Simulation summary

Ir4CuB3 (I4/mcm); PBEsol; unit cell volume 345.0 Å³; number of atoms in the cell 32
SbSeS (Cm); r2SCAN+D3(BJ); volume of the conventional unit cell (Z = 4) 321.5 Å³; volume per atom 26.79 Å³
BaLa₂SnO₆ (R3̄); r2SCAN; conventional cell volume (hexagonal axes, 30 atoms) 506.5 Å³
HfPdCu₄ (F4̄3m); r2SCAN-L; cell volume V 324.7 Å³; number of atoms in the cell 24; volume per atom 13.53 Å³
FePS₃ (C2/m); BLYP (remark: it relaxed far from the starting structure); cell volume V (20 atoms) 728.0 Å³
Ag8Ga (I4/mmm); r2SCAN+rVV10; unit cell volume 302.1 Å³; number of atoms in the cell 18; volume per atom 16.78 Å³
GeSi5 (P31m); PET-OMat-S (machine-learned potential); unit cell volume 250.7 Å³; number of formula units Z 2
Rh4Al9In3 (P1); PET-OMat-S (machine-learned potential); volume of the unit cell 277.8 Å³; number of formula units Z 1; volume per atom 17.36 Å³
Tl₃Mg (P6₃/mmc); LDA; volume of the conventional unit cell (Z = 2) 201.6 Å³
La₄Sc₄SeS (C2/m); HISS+SOC; volume of the conventional unit cell 579.5 Å³; number of atoms in the cell 20; volume per atom 28.97 Å³
LaNi2SnSi (I4mm); r2SCAN; volume of the unit cell 184.7 Å³; number of formula units Z 2; volume per atom 18.47 Å³
BiInS₂Te (Imm2); PBE; unit cell volume 784.9 Å³; number of atoms in the cell 20
β-quartz SiO₂; non-SCC DFTB (tight binding); conventional cell volume (Z = 3) 117.2 Å³
BaFe₄O₇ (C2/c); r2SCAN+U; unit cell volume 751.2 Å³; number of atoms in the cell 48
In₂AlSb₃ (I4̄m2); HSEsol; unit cell volume 385.1 Å³; number of atoms in the cell 12
η-Cu2In (P63/mmc); PBE; cell volume (Z = 2) 93.16 Å³
CaSnO₂ (P4mm); SevenNet-l3i5+D3(BJ) (machine-learned potential); unit cell volume (Z = 1) 70.37 Å³
TiTaNb2Ge2 (P4mm); SevenNet-0 (machine-learned potential); volume of the conventional unit cell (Z = 1) 103.3 Å³
MgBe₄Se₅ (I4̄); r2SCAN+rVV10; unit cell volume 373.8 Å³; number of formula units Z 2
Ca₂LaBiO₆ (C2/m); r2SCAN; unit cell volume 304.5 Å³; number of formula units Z 2; volume per atom 15.22 Å³
Ba₂BeP₂ (Ibam); r2SCAN; volume of the unit cell (Z = 4) 537.4 Å³
CoMnN₂ (I4̄2d); r2SCAN; conventional cell volume (16 atoms) 164.0 Å³
spinel Sn3N4 (Fd-3m); r2SCAN; conventional cell volume 739.8 Å³; number of formula units Z 8; volume per atom 13.21 Å³
BaHf₂O₅ (C2/m); r2SCAN; cell volume 2285 Å³; number of atoms in the cell 160; volume per atom 14.28 Å³